Simulation summary

ZnSrOSe (space group #186), (10-10)-oriented surface by r²SCAN → surface energy 0.53 J/m2
Co3Rb2S4 (space group #72), (112)-oriented surface, terminated by half a plane of Co, with RbS beneath by r²SCAN → surface energy 0.47 J/m2